DFT results

PbZn3Se2Te2 [R3m, #160] | r²SCAN+rVV10 | directionally averaged hole effective mass (harmonic mean): 0.389 m_e
K3Na2AuO2Te [P-4m2], +2% biaxial strain in the (001) plane | DFT (r2SCAN) | directionally averaged hole effective mass (harmonic mean): 1.654 m_e | total energy per atom referenced to zero strain: 3.550 meV atom⁻¹ | half-trace of the in-plane stress tensor (compression negative): 1.019 GPa
C16H16N2Te4 [P-1] | rVV10 (remark: doubtful) | directionally averaged hole effective mass (harmonic mean): 1.810 m_e
C4H6O2 [Fdd2, #43], at 8 GPa | r²SCAN+D3(BJ) | directionally averaged hole effective mass (harmonic mean): 1.592 m_e
MgHgTe2 [Pmn21, #31], +1.5% uniaxial strain parallel to [010] | DFT (r2SCAN) | directionally averaged hole effective mass (harmonic mean): 0.238 m_e | total energy per atom referenced to zero strain: 0.895 meV atom⁻¹ | axial stress under uniaxial loading (tensile positive): 0.555 GPa
Cd4ZnS3Se2 [Imm2, #44] | DFT (r2SCAN) | directionally averaged hole effective mass (harmonic mean): 0.361 m_e
Li2PbGeSe2S2 [Fmm2, #42] | DFT (PBEsol) | directionally averaged hole effective mass (harmonic mean): 0.576 m_e | highest Gamma-point phonon wavenumber of the calculated cell: 377.6 cm⁻¹ | mixing energy relative to Li2PbGeSe4 and Li2PbGeS4 in the I-42m structure: 4.261 meV atom⁻¹
GaAl4Sb5 [I-4m2, #119] | optB86b-vdW | directionally averaged hole effective mass (harmonic mean): 0.138 m_e
CBr4 [I-42m] | LDA+SOC (remark: doubtful) | directionally averaged hole effective mass (harmonic mean): 4.732 m_e